- tetragonal erbium disilicide: DFT-HSE06 (remark: doubtful: it relaxed to a cell whose proportions differ from the given one's by over 8%) cell volume (12 atoms) 236.4 Å³, volume per atom 19.70 Å³
- HfPt2Se5Te (Cm): rVV10 cell volume (Z = 2) 450.8 Å³
- Ge$_3$Si (P-4m2): optB88-vdW cell volume 92.88 Å³, number of formula units Z 1
- AgScGe$_2$O$_6$ (R-3): DFT-PBEsol cell volume (hexagonal axes, Z = 3) 401.1 Å³
- TiRuGe (P4/nmm): revPBE cell volume (6 atoms) 100.7 Å³
- Mo$_2$Be (I4/mcm): DFT-r2SCAN cell volume (12 atoms) 155.6 Å³
- La2Y3PdPt (P-1): DFT-PBEsol cell volume (Z = 2) 377.9 Å³
- Ag$_2$Al (Cm): HSEsol cell volume 195.4 Å³, number of atoms in the cell 12
- ReW2S6 (Cm): rev-vdW-DF2 cell volume 318.8 Å³, number of formula units Z 2, volume per atom 17.71 Å³
- LiTiTe$_2$ (P-3m1): DFT-PBEsol cell volume 89.25 Å³, number of atoms in the cell 4, volume per atom 22.31 Å³
- RbTbSe$_2$ (R-3m): DFT-PBE cell volume (hexagonal axes, 12 atoms) 376.9 Å³
- Sc2HfZrRh12 (I4/mmm): DFT-r2SCAN cell volume (32 atoms) 479.5 Å³